First-principles data

At the RPBE level, Mn2SrAs2 in P-3m1 shows a conventional cell volume (5 atoms) of 118.2 Å³.

According to r²SCAN+rVV10, SnHgAg2S4 in I-4 has a conventional cell volume of 389.6 Å³ and a number of formula units Z of 2.

At the PET-OMAD-S+D3(BJ) (machine-learned potential) level, YHTeSe in Pm shows a conventional cell volume (Z = 2) of 193.7 Å³.

At the OFR2 level, PdInAu in F-43m shows a conventional cell volume of 244.6 Å³, a number of atoms in the cell of 12 and a volume per atom of 20.38 Å³.

At the PBEsol level, ordered In0.4Ga0.2Al0.4Sb in R3m shows a conventional cell volume (hexagonal axes) of 935.2 Å³ and a number of atoms in the cell of 30.

At the r2SCAN level, YLa3N4 in P2/c shows a conventional cell volume (16 atoms) of 282.1 Å³ and a volume per atom of 17.63 Å³.

According to r2SCAN, Sn2ZnLu in P4/nmm has a conventional cell volume (Z = 2) of 178.0 Å³.

At the PET-OMat-S (machine-learned potential) level, ordered In0.2Ga0.8Sb in R3m shows a conventional cell volume (hexagonal axes) of 939.6 Å³, a number of atoms in the cell of 30 and a volume per atom of 31.32 Å³.